Calculated properties

Task: estimate the r2SCAN+U result for the copper molybdenum oxide Cu3Mo2O9 in P-1, no. 2.
Answer: formation enthalpy -1.4 eV atom⁻¹

Q: What does r2SCAN meta-GGA give for Ag2AuZn7 intermetallic in Cm, no. 8?
A: The 4d-projected electron count per Ag site in the occupied bands is 9.9, the occupied Ag 4d band center relative to the Fermi level is -5.36 eV, the 5d-projected electron count per Au site in the occupied bands is 9.8, the occupied Au 5d band center relative to the Fermi level is -5.16 eV, the 3d-projected electron count per Zn site in the occupied bands is 10 and the occupied Zn 3d band center relative to the Fermi level is -7.80 eV.

Q: What does r2SCAN+rVV10 give for YSnBi2 intermetallic in P4/mmm, no. 123?
A: The 6s-projected electron count per Bi site in the occupied bands is 1.8, the occupied Bi 6s band center relative to the Fermi level is -11.05 eV, the 6p-projected electron count per Bi site in the occupied bands is 3.3 and the occupied Bi 6p band center relative to the Fermi level is -2.85 eV.

Task: estimate the r2SCAN with HSE06 band edges result for WGe2 on GaAs(001) (remark: this method failed a lab check: a barrier's change between two contacts on one III–V crystal; this method failed a lab check: a barrier's change between two nitrides or other such compounds on Si or Ge).
Answer: n-type barrier height 0.648 eV and p-type barrier height 0.578 eV